DFT results

VP2S6 (P1), at 300 K by r2SCAN+rVV10 => median heat-carrier speed in the most thermally conductive direction 2.7 km s⁻¹, median relaxation time of heat-carrying phonons along the highest-κ direction 15 ps
VGaF6 (R-3, no. 148), +2.25% (0001) biaxial strain by HSE => net spin moment 0.25 μ_B/atom
linarite (PbCu(SO4)(OH)2) by r2SCAN+rVV10 => average on-site force constant of Pb 94 N/m, average on-site force constant of Cu 255 N/m, average on-site force constant of H 241 N/m, average on-site force constant of S 1160 N/m, average on-site force constant of O 352 N/m
Pt2CuIn (P4/mmm, no. 123) by r²SCAN => elastic tensor component C11 258 GPa, elastic tensor component C12 150 GPa, elastic tensor component C13 161 GPa, elastic tensor component C33 250 GPa, elastic tensor component C44 80.9 GPa, elastic tensor component C66 97.3 GPa
Li2BaSiO4 (I-42m), +2% biaxial strain in the (100) plane by r²SCAN => photon energy at which the absorption coefficient reaches 10 μm⁻¹ 6.613 eV, spectral reflectance at 589 nm 7.472 %, real refractive index (589 nm) 1.752, imaginary part of the refractive index at 589 nm 0.000, real refractive index (193 nm) 2.186, imaginary part of the refractive index at 193 nm 0.104
Ni8Sn (I4/mmm, no. 139) by PET-OMat-S (machine-learned potential) => lowest zone-center optical phonon frequency (negative if imaginary) 132.3 cm^-1
Ti3FeAs2 (P21/m, no. 11), j: 0.57, double counting: fixed, bands: r2scan, kelvin: 600 by r2SCAN+DMFT at 600 K with J = 0.57 eV and a fixed double counting, paramagnetic => charge gap of the paramagnetic DMFT solution 0.0 eV, DMFT long-time local moment along one axis in the paramagnetic state, maximum over sites 1.16 μ_B, maximum root-mean-square z component of the instantaneous local moment in DMFT 1.942 μ_B
half-Heusler TiPtGe (F-43m), Sb on Ge's site, in the growth that favours it most by r2SCAN with HSE06 band edges (remark: further charges may be stable) => formation energy E_f of the defect with charge +1 for a Fermi level at the top of the valence band -0.72 eV, formation energy E_f of the defect with charge 0 for a Fermi level at the top of the valence band 0.89 eV